Q: What does SG4 give for AlGaPAs (space group No. 160)?
A: The unit cell volume (hexagonal axes) is 256.2 Å³ and the number of formula units Z is 3.

Task: estimate the PBEsol result for the magnesium zinc oxide MgZnO2 (space group No. 187).
Answer: unit cell volume 44.78 Å³ and number of formula units Z 1